When CaTlSbBr2Cl4 (C2, no. 5) (under uniaxial strain of +3% in the [001] direction, other dimensions fixed) is calculated with DFT-PBEsol, the energy relative to the unstrained cell is 1.303 meV/atom and the uniaxial stress, positive in tension is 0.409 GPa.
When Cs3Ca2PuCl9 (P-3m1) is calculated with r2SCAN+rVV10, the calculated band gap is 0.60 eV.
When Si2Se (Cmcm, no. 63) is calculated with an optimally tuned hybrid with spin-orbit coupling, the calculated band gap is 0.90 eV.
When Sr2ScGaO5 (Ima2, no. 46) is calculated with an independent-particle absorption spectrum (r2SCAN, shifted to HSE06's gap), the refractive index at 589 nm, if that lies below the direct gap is 1.88, the calculated height of the onset of absorption above the band gap is 0.62 eV, the birefringence at 589 nm is 0.028 and the refractive index at 589 nm is 1.882.
When Sr2RuRhGe2 (P-4m2, no. 115) is calculated with DFT-r2SCAN, the electrons per atom (filled shells, Ru 4d) is 7.6, the band centre from the Fermi level (filled shells, Ru 4d) is -2.33 eV, the electrons per atom (filled shells, Rh 4d) is 8.5, the band centre from the Fermi level (filled shells, Rh 4d) is -2.86 eV, the electrons per atom (filled shells, Ge 4s) is 1.5 and the band centre from the Fermi level (filled shells, Ge 4s) is -9.10 eV.
When ordered Mg0.5Zn2.5Ti2 (P4/mmm, no. 123) is calculated with DFT-r2SCAN, the calculated band gap is 0.00 eV.
We ran DFT-r2SCAN on ZnMnSeS (R3m) and found that its formation energy is -0.97 eV per atom.
When Sr2AgZn4Sn3 (P-4m2, no. 115) is calculated with DFT-r2SCAN, the permittivity at 633 nm (ε1) is 9.0 and the permittivity at 633 nm (ε2) is 23.